Calculated properties

| formula | space group | theory | result |
|---|---|---|---|
| C₃₂H₂₂F₂N₆NiS₄ | P1̄, #2 | r2SCAN+rVV10 | energy above the convex hull 310 meV atom⁻¹; atomization energy per atom 5.15 eV/atom; density ρ 1.63 g/cm3 |
| AgSb₅O₁₃ | Cmcm, #63 | r2SCAN | energy above the convex hull 0.0 meV atom⁻¹; atomization energy per atom 4.14 eV/atom; density ρ 6.29 g/cm3; formation energy with SOC -1.360 eV/atom |